{"formula": "rhombohedral calcium subnitride", "sg": "R-3m", "xc": "r2SCAN+rVV10", "bulk resistivity times mean free path along the axis where the product is largest [×10⁻¹⁶ Ω m²]": 311}
{"formula": "rhombohedral Zn2MgCa4", "sg": "R-3m", "xc": "r2SCAN", "bulk resistivity times mean free path along the axis where the product is largest [×10⁻¹⁶ Ω m²]": 27.1}
{"formula": "tetragonal Eu2LiH4", "sg": "I4/mmm", "xc": "r2SCAN", "bulk resistivity times mean free path along the axis where the product is largest [×10⁻¹⁶ Ω m²]": 33.7, "transport spin polarisation [%]": 100}
{"formula": "tetragonal PtRhMn2", "sg": "I4/mmm", "xc": "r2SCAN", "bulk resistivity times mean free path along the axis where the product is largest [×10⁻¹⁶ Ω m²]": 14.3}
{"formula": "monoclinic In3Rh2MgCa2", "sg": "Cm", "xc": "r2SCAN", "bulk resistivity times mean free path along the axis where the product is largest [×10⁻¹⁶ Ω m²]": 59.4}
{"formula": "tetragonal InZnAu4Sr", "sg": "I-4m2", "xc": "r2SCAN", "bulk resistivity times mean free path along the axis where the product is largest [×10⁻¹⁶ Ω m²]": 16.0}
{"formula": "TiAuSi2", "sg": "Cmcm", "xc": "r2SCAN", "bulk resistivity times mean free path along the axis where the product is largest [×10⁻¹⁶ Ω m²]": 26.2}
{"formula": "orthorhombic IrCoFe6", "sg": "Cmmm", "xc": "r2SCAN", "bulk resistivity times mean free path along the axis where the product is largest [×10⁻¹⁶ Ω m²]": 15.7, "transport spin polarisation [%]": 53}
{"formula": "BaMg5Sn2", "sg": "Immm", "xc": "r2SCAN", "bulk resistivity times mean free path along the axis where the product is largest [×10⁻¹⁶ Ω m²]": 67.4}
{"formula": "tetragonal PdMgSc", "sg": "I4mm", "xc": "r2SCAN", "bulk resistivity times mean free path along the axis where the product is largest [×10⁻¹⁶ Ω m²]": 51.1}
{"formula": "tetragonal In3ZnSc12", "sg": "P4/mmm", "xc": "r2SCAN", "bulk resistivity times mean free path along the axis where the product is largest [×10⁻¹⁶ Ω m²]": 33.5, "transport spin polarisation [%]": 31}
{"formula": "Ti6Zn5In", "sg": "Immm", "xc": "r2SCAN", "bulk resistivity times mean free path along the axis where the product is largest [×10⁻¹⁶ Ω m²]": 24.3, "transport spin polarisation [%]": -14}
{"formula": "monoclinic AlPtCa2O6", "sg": "P2_1/c", "xc": "r2SCAN", "bulk resistivity times mean free path along the axis where the product is largest [×10⁻¹⁶ Ω m²]": 31.7}
{"formula": "monoclinic NiCo2Zr8", "sg": "C2/m", "xc": "r2SCAN", "bulk resistivity times mean free path along the axis where the product is largest [×10⁻¹⁶ Ω m²]": 33.6}
{"formula": "orthorhombic Co2YLa", "sg": "Pmc2_1", "xc": "r2SCAN", "bulk resistivity times mean free path along the axis where the product is largest [×10⁻¹⁶ Ω m²]": 69.6}
{"formula": "B19 Mg0.5Cd0.5", "xc": "r2SCAN", "bulk resistivity times mean free path along the axis where the product is largest [×10⁻¹⁶ Ω m²]": 15.4}
{"formula": "monoclinic NbZr2HfN4", "sg": "P2/m", "xc": "r2SCAN", "bulk resistivity times mean free path along the axis where the product is largest [×10⁻¹⁶ Ω m²]": 10.5}
{"formula": "rhombohedral Au2CuRhBa6", "sg": "R3", "xc": "r2SCAN", "bulk resistivity times mean free path along the axis where the product is largest [×10⁻¹⁶ Ω m²]": 64.6}
{"formula": "Sc5MgPt4", "sg": "P4/mmm", "xc": "r2SCAN", "bulk resistivity times mean free path along the axis where the product is largest [×10⁻¹⁶ Ω m²]": 30.3}
{"formula": "triclinic Sn2AuAg2", "sg": "P-1", "xc": "r2SCAN", "bulk resistivity times mean free path along the axis where the product is largest [×10⁻¹⁶ Ω m²]": 17.6}
{"formula": "orthorhombic IrPd2O6", "sg": "Pnnm", "xc": "r2SCAN", "bulk resistivity times mean free path along the axis where the product is largest [×10⁻¹⁶ Ω m²]": 74.3, "transport spin polarisation [%]": -97}
{"formula": "tetragonal ordered NiIn0.5Ga0.5", "sg": "P4/mmm", "xc": "r2SCAN", "bulk resistivity times mean free path along the axis where the product is largest [×10⁻¹⁶ Ω m²]": 10.8}
{"formula": "Fe6IrPt", "sg": "P4/mmm", "xc": "r2SCAN", "bulk resistivity times mean free path along the axis where the product is largest [×10⁻¹⁶ Ω m²]": 12.8, "transport spin polarisation [%]": 65}
{"formula": "Ca2Si", "sg": "P63/mmc", "xc": "r2SCAN", "bulk resistivity times mean free path along the axis where the product is largest [×10⁻¹⁶ Ω m²]": 180}